DFT results

- AuPSe (space group Pca21): r2SCAN+rVV10 formation energy -0.04 eV/atom
- Cr$_{6}$O$_{11}$ (space group P$\bar{1}$): r2SCAN+U mean Bader charge (Cr) 2.01 e, mean Bader charge (O) -1.10 e